Simulation summary

| Crystal | Space group | Method | Result |
|---|---|---|---|
| Co2GeSi | P21 | SevenNet-0 (machine-learned potential) | cell volume 93.25 Å³; number of formula units Z 2 |
| K2WBrCl5 | I4mm | r²SCAN | cell volume 484.2 Å³; number of formula units Z 2 |
| TiSnO4 | Cmmm, orthorhombic | LDA | cell volume 132.4 Å³; number of atoms in the cell 12 |
| YHfGe2N5 | P21/m, monoclinic | r²SCAN | cell volume (Z = 2) 216.7 Å³ |
| PbPrO | P4/nmm | r²SCAN | cell volume (6 atoms) 141.7 Å³ |
| InAlGa2P4 | Pmm2, orthorhombic | B1WC | cell volume 169.3 Å³; number of atoms in the cell 8 |
| MgZnGeS4 | I-4, tetragonal | r²SCAN | cell volume (14 atoms) 305.1 Å³ |
| YNbO4 (yttrium niobate) | P-4m2, tetragonal | MACE-MPA-0+D3(BJ) (machine-learned potential) | cell volume 69.27 Å³; number of atoms in the cell 6 |
| W2Re2TeSSe6 | Pm, monoclinic | rVV10 | cell volume 259.6 Å³; number of formula units Z 1 |
| ZnIn2GeO6 | P-6m2, hexagonal | r²SCAN | cell volume 119.3 Å³; number of atoms in the cell 10 |
| Co39Ni40 | I4/m, tetragonal | r²SCAN | cell volume (158 atoms) 1694 Å³; volume per atom 10.72 Å³ |
| MgCoSn2O6 | R3, rhombohedral | PBEsol | cell volume (hexagonal axes, Z = 3) 338.9 Å³ |
| Pb2CdO2Cl2 | C2/m, monoclinic | rVV10 | cell volume 310.1 Å³; number of formula units Z 2 |
| ZrAu | P4/nmm, tetragonal | MACE-MPA-0 (machine-learned potential) | cell volume 79.40 Å³; number of formula units Z 2; volume per atom 19.85 Å³ |
| Mg6Zn5In | Imm2, orthorhombic | PBE | cell volume 476.6 Å³; number of atoms in the cell 24 |
| CaYRu2B4 | Pmn21 | r²SCAN | cell volume (Z = 2) 198.1 Å³ |
| NiAu4 | I4/mmm | r2SCAN+rVV10 | cell volume (10 atoms) 158.2 Å³ |
| K2CaYbP2 | P-4m2, tetragonal | r2SCAN+rVV10 | cell volume 182.9 Å³; number of formula units Z 1 |
| NpPo2 | P4/nmm | r²SCAN | cell volume 202.4 Å³; number of atoms in the cell 6; volume per atom 33.74 Å³ |
| KYCdN2 | P-4m2 | r²SCAN | cell volume (Z = 1) 112.2 Å³ |
| Mg2PbSnS4 | Pmm2, orthorhombic | PBEsol | cell volume 171.0 Å³; number of atoms in the cell 8; volume per atom 21.37 Å³ |
| CaPtGe | Imm2 | PBEsol | cell volume (Z = 4) 232.1 Å³ |
| Cu2BiO4 | I41/a, tetragonal | SevenNet-0 (machine-learned potential) | cell volume 334.3 Å³; number of atoms in the cell 28; volume per atom 11.94 Å³ |
| K6Hg3O | C2/m, monoclinic | SevenNet-l3i5 (machine-learned potential) | cell volume (Z = 2) 796.1 Å³ |